[r²SCAN] tetragonal La₂IrGa₁₀ (I4/mmm): energy above the convex hull = 0.0 meV atom⁻¹, cohesive energy per atom = 3.93 eV/atom, DOS at the Fermi level = 0.29 per eV per atom, Sommerfeld constant without mass enhancement = 8.8 mJ/(mol K²), mass density = 7.65 g/cm³, formation energy per atom including spin-orbit coupling = -0.595 eV/atom
[r²SCAN] tetragonal HfAg₂Zn₃ (P4/mmm): energy above the convex hull = 61 meV atom⁻¹, cohesive energy per atom = 2.85 eV/atom, DOS at the Fermi level = 0.37 per eV per atom, Sommerfeld constant without mass enhancement = 5.22 mJ/(mol K²), mass density = 10.06 g/cm³, formation energy per atom including spin-orbit coupling = -0.101 eV/atom
[r²SCAN] rhombohedral AgAu₄Zn₂Al (R3̄m): energy above the convex hull = 22 meV atom⁻¹, cohesive energy per atom = 3.11 eV/atom, DOS at the Fermi level = 0.24 per eV per atom, Sommerfeld constant without mass enhancement = 4.56 mJ/(mol K²), mass density = 13.46 g/cm³, formation energy per atom including spin-orbit coupling = -0.232 eV/atom
[r²SCAN] tetragonal Li₂Mg₂IrAuIn₂ (P4̄m2): energy above the convex hull = 0.0 meV atom⁻¹, cohesive energy per atom = 3.22 eV/atom, DOS at the Fermi level = 0.35 per eV per atom, Sommerfeld constant without mass enhancement = 6.56 mJ/(mol K²), mass density = 8.25 g/cm³, formation energy per atom including spin-orbit coupling = -0.486 eV/atom